Crystal; Symmetry; System; Functional; Remark; Result
Ca2CoNbO6; P21/c; -; r²SCAN+U; -; "nearest neighbours (Co–O) 1.91 Å; nearest neighbours (Nb–O) 1.97 Å; nearest neighbours (Ca–O) 2.35 Å"
WTeSe; C2/m; calculated at 300 K; r²SCAN+rVV10; -; "median speed (heat carriers along the best direction) 2.2 km/s; median lifetime (heat carriers along the best direction) 21 ps"
TlScF6; R-3; under 10 GPa pressure; MN15-L; -; theoretical smallest direct gap 5.279 eV
tungsten diselenide (WSe2); P63mc; calculated at 600 K; r²SCAN+rVV10; -; "frequency below which heat is carried (50%) 70 cm-1; frequency below which heat is carried (90%) 108 cm-1"
FeRu4Ir4; I4/mmm; -; DFT (r2SCAN); -; formation energy 0.00 eV/atom
(NO2)RhF6; P2/m; -; r²SCAN+rVV10 shifted to the HSE06 gap; -; "theoretical onset above band gap 0.04 eV; onset of direct absorption at 10 per μm 2.12 eV; efficiency of an ideal solar cell 0.5 μm thick by direct absorption 8.6 %"
ordered Hg0.5Cd0.5S; P3m1; (11-20) face; the study of adsorption in HSE06+D4 (starting from r²SCAN+rVV10's structures); -; adsorption energy of CO by HSE06+D4 -0.34 eV
Ge3Te4; R-3m; temperature: 300; HSE06+D3; -; "share of the heat-carrying phonons' scattering that is by four-phonon collisions at 300 K by the Boltzmann equation in HSE06 7.7 %; free path beyond which half of the heat is carried at 300 K by the Boltzmann equation in HSE06 13.9 nm"
Cs2KMn(CN)6; P21/c; -; r²SCAN shifted to the HSE06 gap; -; "theoretical onset above band gap 0.04 eV; onset of direct absorption at 10 per μm 5.30 eV; direct absorption at 589 nm 0.00 per μm; efficiency of an ideal solar cell 0.5 μm thick by direct absorption 1.6 %"
La5Bi3Br; P63/mcm; -; r²SCAN+rVV10; -; formation energy -1.30 eV/atom
V4Fe5Ga; P4/mmm; -; DFT (r2SCAN); -; "shear modulus 92.4 GPa; Young's modulus 218 GPa; Poisson ratio 0.18; density 7.37 g/cm³; hydrostatic bulk modulus 114 GPa; universal anisotropy index 0.11"
MgSnZn2O4; Imm2; -; rev-vdW-DF2; -; formation energy -1.54 eV/atom
zirconium disilicide (ZrSi2); P21/m; -; BEEF-vdW; -; density of states within about 0.4 eV of the Fermi level 0.291 states/eV per atom
zinc oxide (ZnO); F-43m; uniaxially strained by -2.4% along [001]; DFT (r2SCAN); -; lowest optical phonon at the zone centre (negative if imaginary) 380.0 cm⁻¹
VMoWSi3C6; P3m1; (1+1) SL; DFT-PBEsol; -; formation energy 0.19 eV/atom
CsNi2Ge2; I4/mmm; -; DFT (r2SCAN); -; volume 23.1 Å³/atom
TiCu4ZnAl2; P4/mmm; -; MACE-MPA-0 (machine-learned potential); -; lowest optical phonon at the zone centre (negative if imaginary) 80.13 cm⁻¹
Sr6AlSi2; C2/m; -; DFT (r2SCAN); -; electrons outside the atoms per formula unit 0.68
Pd6CuAl; P4/mmm; -; DFT (r2SCAN); -; volume 14.3 Å³/atom
Y2CoRu3P4; C222; (001) biaxial strain, ε = +1%; DFT (r2SCAN); -; "longest distance from Co to its first shell of neighbours 2.297 Å; strain normal to the (001) plane -0.472 %"
cadmium cyanamide (CdCN2); R-3m; +1.5% axial strain along [11-20] at fixed cross-section; DFT (r2SCAN); without LO-TO splitting; highest zone-center phonon frequency 2030 cm-1
aluminum phosphide (110) [F-43m] covered by Ni5Ge3 (001) [C2]; -; -; r²SCAN+rVV10; this method failed a lab check: work of separation; work of separation 2.05 J/m²
molybdenite (molybdenum disulfide); P63/mmc; selenium–hydrogen defect pair (Se_S–H_i); hybrid DFT (HSE06); -; "binding energy (positive if they attract) (Fermi level at the valence band's top) 0.07 eV; binding energy (positive if they attract) (Fermi level at mid-gap) 0.07 eV; binding energy (positive if they attract) (Fermi level at the conduction band's bottom) 0.03 eV; binding energy (positive if they attract) (between neutral defects) 0.00 eV"
Ca3Ag2Zn; P4/mmm; scandium substituting for calcium (Sc_Ca) (next to 4 Ag and 4 Zn), 1 in every 12 substituted; N12; doubtful: it includes the strain energy of another functional's geometry; substitution energy -0.12 eV